Computed values

Task: estimate the MACE-MPA-0 (machine-learned potential) result for Cs2NaAsBr2Cl4 (space group I4/mmm) (remark: doubtful: the cell and its end members may not have kept one structure).
Answer: mixing enthalpy with respect to Fm-3m Cs2NaAsBr6 and Fm-3m Cs2NaAsCl6 4.563 meV atom⁻¹